Computed values

When Hf2V4Fe3C3 (space group #15) is calculated with DFT-r2SCAN, the E above hull is 57 meV/atom, the atomisation energy per atom is 6.19 eV/atom, the DOS(EF) is 0.55 per eV per atom, the bare linear specific-heat coefficient γb is 15.5 mJ/(mol K²), the ρ is 8.71 g cm⁻³ and the DFT+SOC formation energy is -0.499 eV/atom.
When TiTaMn2 (space group #123) is calculated with DFT-r2SCAN, the E above hull is 15 meV/atom, the atomisation energy per atom is 4.89 eV/atom, the DOS(EF) is 0.52 per eV per atom, the bare linear specific-heat coefficient γb is 4.88 mJ/(mol K²), the ρ is 10.29 g cm⁻³ and the DFT+SOC formation energy is -0.122 eV/atom.